r2SCAN+U gives trigonal RbAg2FeV2O8 (space group No. 147) a unit cell volume of 192.1 Å³, a number of atoms in the cell of 14 and a volume per atom of 13.72 Å³.
r2SCAN predicts that orthorhombic C5A3 (space group No. 36) has a unit cell volume of 1272 Å³ and a number of atoms in the cell of 100.
PBEsol gives Ta4Nb5 (space group P-3m1) a cell volume V of 158.2 Å³ and a number of formula units Z of 1.
optB88-vdW gives orthorhombic Sc2S2Se (space group No. 71) a cell volume of 226.4 Å³ and a number of formula units Z of 2.